Calculated properties

* RhNiP (P4/nmm), Cu_Ni center, site fraction 1/8: AM05 (remark: doubtful: it includes the strain energy of another functional's geometry) substitution energy 1.18 eV
* Ba₃RuFe₂O₉ (P3̄m1), Co_Fe center, site fraction 1/4: r2SCAN+rVV10 substitution energy 1.49 eV
* TiTa₂VC₃ (R3m), Si_C center (next to 3 Ta and 3 V), site fraction 1/12: r2SCAN substitution energy 2.07 eV
* CaC₂-III (C2/m), B_C center (5-fold site), site fraction 1/16: PET-OMat-S (machine-learned potential) substitution energy 2.06 eV
* TaSe2 (P-6m2), Sn substituting for Se (site 1 of 4), 1 in 32: BEEF-vdW (remark: doubtful: the cells may differ in a second way, such as a distortion that only some of them made, so their differences needn't come from the stated change) substitution energy 2.08 eV
* L12 VCo₃, Zr_V center, site fraction 1/8: r2SCAN+SOC substitution energy 0.44 eV
* Ca₂Ta₂O₇ (Fd3̄m), Bi_Ca center, site fraction 1/8: r2SCAN substitution energy 6.26 eV
* NaAuGe (Imm2), Zn_Au center, site fraction 1/8: SevenNet-l3i5 (machine-learned potential) substitution energy 0.34 eV